First-principles data

[DFT-LDA] ordered Sr0.5Ca0.5Ge [Amm2]: volume of the unit cell (8 atoms) = 201.9 Å³
[r2SCAN meta-GGA] La7Ru2Sn2 [Imm2]: cell volume = 678.9 Å³, number of formula units Z = 2, volume per atom = 30.86 Å³